First-principles data

Crystal	Theory	Volume of the unit cell (6 atoms) [Å³]	Volume per atom [Å³]
rutile ruthenium(IV) oxide	DFT (PBEsol)	61.71	10.29